Simulation summary

We ran r2SCAN meta-GGA on LaCo<sub>2</sub>SiP (I4mm) and found that its volume is 15.8 Å³ per atom. When Ti<sub>2</sub>Mn<sub>2</sub>Ru (R-3m) is calculated with SCAN+rVV10 (remark: doubtful), the volume is 14.4 Å³ per atom.